{"formula": "Rh2InPb2", "sg": "P63/mmc", "xc": "r²SCAN", "cell volume [Å³]": 222.7, "number of atoms in the cell": 10}
{"formula": "tetragonal Pd6NbMg", "sg": "P4/mmm", "xc": "r²SCAN", "cell volume [Å³]": 121.8, "number of formula units Z": 1}
{"formula": "V2FeB2", "sg": "P4/mbm", "xc": "r²SCAN", "cell volume (10 atoms) [Å³]": 93.70}
{"formula": "orthorhombic FeMo2W", "sg": "Cmmm", "xc": "r²SCAN", "cell volume (Z = 2) [Å³]": 118.8}